{"compound": "As2 Cu1 Ga3 Te2", "space_group": "#115", "system": "-0.5% biaxial strain in the (110) plane", "method": "GW (G0W0 from r²SCAN)", "calculated smallest direct gap [eV]": 0.730}
{"compound": "As1 Cu1 Ga2 S2", "space_group": "#119", "method": "r2SCAN", "bandgap pressure coefficient α_P [meV/GPa]": 48.6, "calculated dE_g/d ln V [eV]": -3.88, "calculated logarithmic volume derivative of the minimum direct bandgap [eV]": -3.88, "bulk modulus (K) [GPa]": 79.7}